Computed values

crystal & space group & functional & magnetic moment [μB/atom] \\
\hline
WCl4 & P-1 & r2SCAN+U+rVV10 & 0.0 \\